vertical Ca(OH)2/PtSSe heterostructure of monolayers by HSE06 with r2SCAN's spin-orbit shift => calculated E_g(PtSSe) 2.11 eV, calculated E_g(Ca(OH)2) 5.13 eV
vertical SnS2/MoSi2N4 heterostructure of monolayers by HSE06 with r2SCAN's spin-orbit shift => calculated E_g(MoSi2N4) 2.40 eV, calculated E_g(SnS2) 2.46 eV
MoTeS on MoSeTe by HSE06 with r2SCAN's spin-orbit shift (remark: unreliable, as it has next to no gap) => calculated E_g(MoSeTe) 1.59 eV, calculated E_g(MoTeS) 1.49 eV
vertical WSSe/MoSSe heterostructure of monolayers by HSE06 with r2SCAN's spin-orbit shift => calculated E_g(MoSSe) 1.94 eV, calculated E_g(WSSe) 1.90 eV